DFT results

RhPt2Cu8 (C2/m) was studied in r²SCAN, where its Vzz(Rh) equals -1.11 ×10²¹ V/m².